DFT results

With HSE06 hybrid DFT, we obtain for Hf-site Mg in melt-quenched amorphous O-Hf (33.3 at.% Hf, balance O) (remark: this method failed its lab check; a learned potential made the glass; the carrier often lies away from the defect) a σ of ε(0/-1) − E_VBM over sites of 0.35 eV and a σ of ε(0/-2) − E_VBM over sites of 0.13 eV.